DFT results

formula	space group	system	method	Seebeck coefficient with 10¹⁹ electrons per cm³ at 300 K by AMSET [μV/K]	peak power factor with electrons at 300 K by AMSET along the best axis [μW/(cm K²)]	ratio of the best axis's peak power factor with electrons at 300 K by AMSET to the worst axis's at that doping
GaSiO2N	C2/m, No. 12	temperature: 300, bands: hse06, carriers: electrons, doping: 19	AMSET (r2SCAN's bands fitted to HSE06's, with spin-orbit coupling)	-156	5.9	1.5